Simulation summary

We ran HSE06 on substitutional S on the As or P site at the In<sub>0.5</sub>Ga<sub>0.5</sub>As/InP(001) heterointerface (areal density 1.43 × 10¹⁴ cm⁻²) and found that its energy difference ΔE (P site in the bulk-like region of InP minus main interfacial site) is 0.04 eV, its impurity energy on the P sublattice in the fourth atomic plane of InP, referenced to the principal interfacial site is 0.03 eV, its substitutional impurity energy on the phosphorus site in the second atomic plane of InP, referenced to the principal interface site is 0.00 eV and its energy difference ΔE (As site in the bulk-like region of In<sub>0.5</sub>Ga<sub>0.5</sub>As minus main interfacial site) is 0.06 eV.